We ran r²SCAN+rVV10 on indium gallium aluminum oxide (InGa2AlO6) (P-1, no. 2) and found that its magnetic moment per formula unit is 0.00 μB.
We ran r2SCAN on zirconium monogermanide (ZrGe) (P213, no. 198) and found that its magnetic moment is 0.00 μB/formula unit.
When zinc manganese indium telluride (Zn4MnIn2Te8) (I-4m2, no. 119) is calculated with r²SCAN+rVV10, the magnetic moment per formula unit is 0.00 μB.
When rubidium vanadium iron fluoride (Rb2VFeF8) (P2/c, no. 13) is calculated with PBE+U (remark: another spin order may be lower), the net moment is 3.0 μB/formula unit.
We ran r2SCAN on Ba2Sr2Mn2TaSbO11F (I41, no. 80) and found that its magnetic moment is 0.00 μB per formula unit.
When copper indium gallium oxide (Cu3In2GaO6) (C2/m, no. 12) is calculated with r²SCAN+U, the magnetic moment is 0.00 μB/formula unit.
When TiVO4 (Imm2) is calculated with AM05, the total magnetic moment is 0.97 μB per formula unit.
We ran r2SCAN on Sr3SiO4S (Pnma) and found that its magnetic moment is 0.00 μB/formula unit.
When barium ruthenium boride (BaRuB) (P4/nmm, no. 129) is calculated with r2SCAN (remark: the magnetic order is undecided), the magnetic moment per formula unit is 0.73 μB.
When AgFeF5 (C2/m) is calculated with HSE06, the magnetic moment is 0.00 μB/formula unit.
When Ag2ZnSiSeS3 (Cm, no. 8) is calculated with r²SCAN+rVV10, the magnetic moment is 0.00 μB/formula unit.
When RbNdS2 (R-3m) is calculated with PBEsol (remark: other calculations of this phase find no net moment), the net moment m per formula unit is 3.0 μ_B.
When PbSnF6 (R-3) is calculated with r2SCAN, the net moment per formula unit is 0.00 μB.
We ran r²SCAN+rVV10 on rubidium calcium chloride (Rb4CaCl6) (R-3c, no. 167) and found that its net moment is 0.00 μB/formula unit.
When the Y-Ni-Rh compound Y5Ni2Rh3 (R-3m, no. 166) is calculated with r2SCAN (remark: the magnetic order is undecided), the magnetic moment per formula unit is 0.00 μB.
When MnTiVSe4 (Cm) is calculated with r2SCAN, the magnetic moment is 0.00 μB/formula unit.
We ran PBEsol on the Dy-Ni-In compound DyNiIn2 (Cmcm, no. 63) (remark: another spin order may be lower) and found that its net moment per formula unit is 4.80 μB.
When the Gd-Cu compound GdCu2 (Fd-3m, no. 227) is calculated with r2SCAN (remark: another spin order may be lower), the magnetic moment is 7.71 μB/formula unit.
When calcium chromite (CaCr2O4) (Cmcm, no. 63) is calculated with HSE06, the net moment is 0.00 μB/formula unit.
When Zr3Si3TeSe2 (Cmm2, no. 35) is calculated with r2SCAN, the net moment m per formula unit is 0.00 μ_B.
We ran r2SCAN on Ti3Pt2CuInSn2 (Imm2, no. 44) and found that its net moment m per formula unit is 0.00 μ_B.
When Ti2SnB (R-3m) is calculated with r2SCAN, the net moment is 0.00 μB/formula unit.
We ran r²SCANh on Mg15CdGa8P8N32 (P1, no. 1) and found that its total magnetic moment is 0.00 μB per formula unit.
When the Pd-Pt-Cu-Ga compound PdPtCuGa (P4/nmm, no. 129) is calculated with r2SCAN, the total magnetic moment is 0.00 μB per formula unit.
When NaCl-type zirconium monophosphide is calculated with r²SCAN+rVV10, the magnetic moment is 0.00 μB per formula unit.
We ran r²SCAN+U on GaVO3 (P63/mmc) (remark: the magnetic order is undecided) and found that its total magnetic moment per formula unit is 2.0 μB.
When scheelite-type SrZnF4 is calculated with r²SCAN+rVV10, the magnetic moment per formula unit is 0.00 μB.
We ran r2SCAN on yttrium copper hydride (YCuH4) (P4/nbm, no. 125) and found that its total magnetic moment per formula unit is 0.00 μB.
When Ba2Mn3Ge (Pmc21) is calculated with PBE, the total magnetic moment per formula unit is 0.00 μB.
We ran HSE06+D3(BJ) on V4Se4BrCl3 (Cm) (remark: another spin order may be lower) and found that its net magnetic moment is 8.00 μB/formula unit.
When Ta6Si2O9N2 (P-3m1, no. 164) is calculated with r2SCAN, the net moment is 0.00 μB/formula unit.
When VSnO4 (Cmmm) is calculated with PBEsol, the magnetic moment is 1.00 μB/formula unit.